DFT results

formula; space group; functional; unit-cell volume [Å³]; number of atoms in the cell; volume per atom [Å³]
Mn2SbBi; P-6m2; DFT-PBE; 87.33; 4; 21.83